Computed values

formula	symmetry	functional	calculated Eg [eV]
monoclinic CdSnGeO₅	C2/c	DFT-HSE06	3.48